r²SCAN+rVV10 gives HF [Cmcm, no. 63] a shear modulus of 9.7 GPa, a Young's modulus of 24.7 GPa, a Poisson ratio of 0.28, a density of 2.00 g/cm³, a hydrostatic bulk modulus of 16.5 GPa and a universal anisotropy index of 2.2. In the lab, it shows a density of 1.663 g/cm³ (orthorhombic, 148 K). DFT (r2SCAN) predicts that BaB2O4 [Pbcn, no. 60] has a shear modulus of 30.5 GPa, a Young's modulus of 79.4 GPa, a Poisson ratio of 0.30, a density of 3.75 g/cm³, a hydrostatic bulk modulus of 52.3 GPa and a universal anisotropy index of 4.3. Experimentally, BaB2O4 (β, R3) has a shear modulus of 11 GPa. Experimentally, BaB2O4 (phase not stated) has a Young's modulus of 30 GPa, a Poisson's ratio of 0.41 and a bulk modulus of 60.6 GPa. Experimentally, BaB2O4 (β, R3c) has a density of 3.84 g/cm³ (single crystal). r²SCAN+rVV10 gives Sr2CaO3 [C2/m, no. 12] a shear modulus of 66 GPa and a Young's modulus of 164 GPa. DFT (r2SCAN) predicts that Sc8Ag2In [C2/m, no. 12] has a shear modulus of 24.8 GPa, a Young's modulus of 66.1 GPa, a Poisson ratio of 0.33, a density of 4.58 g/cm³, a hydrostatic bulk modulus of 64.1 GPa and a universal anisotropy index of 3.4. DFT (r2SCAN) predicts that SrCaCuSF3 [P4/nmm, no. 129] has a shear modulus of 35 GPa and a Young's modulus of 92 GPa. DFT (r2SCAN) gives Y2Si [Cmcm, no. 63] a shear modulus of 38.5 GPa, a Young's modulus of 96.0 GPa, a Poisson ratio of 0.25, a density of 4.36 g/cm³, a hydrostatic bulk modulus of 61.5 GPa and a universal anisotropy index of 1.7. DFT (PBEsol) predicts that Fr2GeO3 [Cmce, no. 64] has a shear modulus of 11 GPa and a Young's modulus of 30 GPa. DFT (r2SCAN) gives SrPdPt2 [R-3m, no. 166] a shear modulus of 56.4 GPa, a Young's modulus of 149 GPa, a Poisson ratio of 0.32, a density of 12.6 g/cm³, a hydrostatic bulk modulus of 137 GPa and a universal anisotropy index of 0.14. DFT (r2SCAN) gives Mg2Ag9Sn [P4/mmm] a shear modulus of 26.7 GPa, a Young's modulus of 72.7 GPa, a Poisson ratio of 0.36, a density of 8.80 g/cm³, a hydrostatic bulk modulus of 88.4 GPa and a universal anisotropy index of 2.3. DFT (r2SCAN) predicts that MgTa3B8 [P6/mmm, no. 191] has a shear modulus of 203 GPa, a Young's modulus of 479 GPa, a Poisson ratio of 0.18, a density of 9.78 g/cm³, a hydrostatic bulk modulus of 248 GPa and a universal anisotropy index of 0.29. DFT (r2SCAN) gives V6Zn [R-3] a shear modulus of 56.8 GPa, a Young's modulus of 150 GPa, a Poisson ratio of 0.32, a density of 6.52 g/cm³, a hydrostatic bulk modulus of 139 GPa and a universal anisotropy index of 0.16. DFT (r2SCAN) gives CaFe2B6 [Immm] a shear modulus of 163 GPa and a Young's modulus of 386 GPa. DFT (r2SCAN) gives Li2NiSn2 [I41/amd, no. 141] a shear modulus of 34 GPa and a Young's modulus of 85 GPa. DFT (r2SCAN) gives Sr2In3Sn [Cm, no. 8] a shear modulus of 20.0 GPa, a Young's modulus of 51.2 GPa, a Poisson ratio of 0.28, a density of 5.84 g/cm³, a hydrostatic bulk modulus of 38.8 GPa and a universal anisotropy index of 0.82. DFT (r2SCAN) predicts that TmMn6Ga2Sn4 [P6/mmm] has a shear modulus of 55.0 GPa, a Young's modulus of 130 GPa, a Poisson ratio of 0.18, a density of 7.90 g/cm³, a hydrostatic bulk modulus of 66.9 GPa and a universal anisotropy index of 0.10. DFT (r2SCAN) gives Cs2Ba4Ag2Au21 [C2/m] a shear modulus of 11 GPa and a Young's modulus of 29 GPa. DFT (r2SCAN) predicts that CuBS2 [P21, no. 4] has a shear modulus of 69 GPa and a Young's modulus of 173 GPa. r²SCAN+rVV10 gives In3Te [Imma] a shear modulus of 8.7 GPa, a Young's modulus of 24.3 GPa, a Poisson ratio of 0.39, a density of 6.90 g/cm³, a hydrostatic bulk modulus of 36.7 GPa and a universal anisotropy index of 3.0. r²SCAN+U predicts that distorted infinite-layer CaFeO2 has a shear modulus of 48.0 GPa, a Young's modulus of 126 GPa, a Poisson ratio of 0.31, a density of 4.15 g/cm³, a hydrostatic bulk modulus of 98.2 GPa and a universal anisotropy index of 2.1. DFT (r2SCAN) gives BaBeSiO4 [Cm, no. 8] a shear modulus of 33.8 GPa, a Young's modulus of 90.8 GPa, a Poisson ratio of 0.34, a density of 4.14 g/cm³, a hydrostatic bulk modulus of 92.3 GPa and a universal anisotropy index of 9.8. DFT (r2SCAN) gives Mn6CN2 [P-31m] a shear modulus of 86.9 GPa, a Young's modulus of 199 GPa, a Poisson ratio of 0.14, a density of 6.24 g/cm³, a hydrostatic bulk modulus of 93.1 GPa and a universal anisotropy index of 0.02. r²SCAN+U predicts that gamma-Li3VO4 has a shear modulus of 34 GPa and a Young's modulus of 87 GPa. DFT (r2SCAN) predicts that KAuSe2 [P4/mbm, no. 127] has a shear modulus of 12 GPa and a Young's modulus of 31 GPa. r²SCAN+U gives rutile FeF2 [P42/mnm, no. 136] a shear modulus of 34.2 GPa, a Young's modulus of 92.9 GPa, a Poisson ratio of 0.36, a density of 4.24 g/cm³, a hydrostatic bulk modulus of 107 GPa and a universal anisotropy index of 2.0. When it is measured, the density is 4.28 g/cm³ (rutile) and the bulk modulus is 101 GPa (rutile, ultrasonic). DFT (r2SCAN) gives SrB2O4 [Pbca, no. 61] a shear modulus of 40 GPa and a Young's modulus of 102 GPa. DFT (r2SCAN) predicts that CdZnSeS [R3m, no. 160] has a shear modulus of 21.9 GPa, a Young's modulus of 58.6 GPa, a Poisson ratio of 0.34, a density of 5.00 g/cm³, a hydrostatic bulk modulus of 59.8 GPa and a universal anisotropy index of 1.1. DFT (r2SCAN) gives Hf3CoRu2 [P4/mmm, no. 123] a shear modulus of 95.8 GPa, a Young's modulus of 245 GPa, a Poisson ratio of 0.28, a density of 13.3 g/cm³, a hydrostatic bulk modulus of 186 GPa and a universal anisotropy index of 0.14. DFT (r2SCAN) predicts that CsRh2As2 [I4/mmm, no. 139] has a shear modulus of 34.7 GPa, a Young's modulus of 85.2 GPa, a Poisson ratio of 0.23, a density of 6.76 g/cm³, a hydrostatic bulk modulus of 48.6 GPa and a universal anisotropy index of 1.0. DFT (r2SCAN) predicts that Hf3Ta2InGaSi [P21/m, no. 11] has a shear modulus of 89 GPa and a Young's modulus of 224 GPa. DFT (r2SCAN) predicts that Pt3CuAl2 [P4/mmm, no. 123] has a shear modulus of 71.4 GPa, a Young's modulus of 192 GPa, a Poisson ratio of 0.34, a density of 13.9 g/cm³, a hydrostatic bulk modulus of 205 GPa and a universal anisotropy index of 0.53. DFT (r2SCAN) predicts that Cu2NiTi3S8 [R-3m] has a shear modulus of 38.5 GPa, a Young's modulus of 102 GPa, a Poisson ratio of 0.32, a density of 3.96 g/cm³, a hydrostatic bulk modulus of 96.7 GPa and a universal anisotropy index of 0.36. DFT (r2SCAN) predicts that Ca2MgZn [Cmcm, no. 63] has a shear modulus of 13.5 GPa, a Young's modulus of 35.4 GPa, a Poisson ratio of 0.31, a density of 2.52 g/cm³, a hydrostatic bulk modulus of 30.8 GPa and a universal anisotropy index of 1.2.